Simulation summary

Ba$_6$AsP$_2$N in P2$_1$/c by r2SCAN+rVV10 → elastic constant (C11) 47.1 GPa, elastic constant (C12) 30.1 GPa, elastic constant (C13) 25.8 GPa, elastic constant (C22) 66.9 GPa, elastic constant (C23) 24.5 GPa, elastic constant (C33) 42.0 GPa
BiCdSb in C2 by r2SCAN+rVV10 → elastic constant (C11) 56.3 GPa, elastic constant (C12) 32.2 GPa, elastic constant (C13) 20.8 GPa, elastic constant (C22) 78.6 GPa, elastic constant (C23) 12.4 GPa, elastic constant (C33) 67.5 GPa
Fe$_3$B$_2$ in Immm by r2SCAN → elastic constant (C44) 60.6 GPa, elastic constant (C55) 203 GPa, elastic constant (C66) 190 GPa
La$_4$As$_2$SeS in Imma by r2SCAN+rVV10 → elastic constant (C11) 130 GPa, elastic constant (C12) 73.4 GPa, elastic constant (C13) 23.1 GPa, elastic constant (C22) 130 GPa, elastic constant (C23) 23.6 GPa, elastic constant (C33) 183 GPa